monoclinic BiRuSe [P2$_1$/c, No. 14], T = 300 K
functional: r2SCAN
lattice thermal conductivity: 11 W/(m K)
isotopically pure lattice thermal conductivity: 12 W/(m K)
lattice thermal conductivity in 100 nm grains: 5.1 W/(m K)
lattice thermal diffusivity: 6.2 mm²/s
isochoric heat capacity: 1.84 MJ/(m³ K)
heat capacity weighted anharmonic linewidth percent of frequency: 0.42

rhombohedral Co$_3$B$_7$O$_{13}$I [R3c, No. 161], T = 600 K
functional: r²SCAN+U
lattice thermal conductivity: 3.7 W/(m K)
isotopically pure lattice thermal conductivity: 3.7 W/(m K)
lattice thermal conductivity in 100 nm grains: 3.0 W/(m K)
lattice thermal diffusivity: 1.0 mm²/s
isochoric heat capacity: 3.59 MJ/(m³ K)
heat capacity weighted anharmonic linewidth percent of frequency: 2.1

hexagonal WMo$_3$Se$_8$ [P$\bar{6}$m2, No. 187], T = 600 K
functional: r²SCAN+rVV10
lattice thermal conductivity: 17 W/(m K)
isotopically pure lattice thermal conductivity: 17 W/(m K)
lattice thermal conductivity in 100 nm grains: 9.7 W/(m K)
lattice thermal diffusivity: 8.5 mm²/s
isochoric heat capacity: 1.96 MJ/(m³ K)
heat capacity weighted anharmonic linewidth percent of frequency: 0.61

pseudocubic Si$_3$P$_4$ [P$\bar{4}$3m, No. 215], T = 300 K
functional: r2SCAN
lattice thermal conductivity: 39 W/(m K)
isotopically pure lattice thermal conductivity: 40 W/(m K)
lattice thermal conductivity in 100 nm grains: 18 W/(m K)
lattice thermal diffusivity: 22 mm²/s
isochoric heat capacity: 1.80 MJ/(m³ K)
heat capacity weighted anharmonic linewidth percent of frequency: 0.35